Computed values

| compound | symmetry | system | theory | result |
|---|---|---|---|---|
| colquiriite-type LiCaNiF₆ | - | at 300 kelvin | r2SCAN+U | single-grain lattice thermal conductivity κl (a axis, 100 nm grain) 2.9 W/mK; intragrain lattice thermal conductivity along b for a grain size of 100 nm 2.9 W/mK; intragranular κ_lat along the c axis (grain size 100 nm) 3.0 W/mK |
| MgRh2Zn6 | C2/m | - | r²SCAN | plasma frequency ωp 5.65 eV; Fermi velocity vF (rms) 7.42 ×10⁵ m/s; ρλ 12.0 ×10⁻¹⁶ Ω m²; minimum plasma energy ħω_p 4.77 eV; maximum plasma frequency 6.53 eV; best-axis ρλ 9.14 ×10⁻¹⁶ Ω m² |
| TaVO₄ | #13 | - | r2SCAN+U and HSE06 | highest polar LO phonon frequency 851 cm^-1 |
| ZrTa2CN2 | I4mm | - | PET-MAD-S 1.6 (machine-learned potential) | E_f -1.24 eV/atom |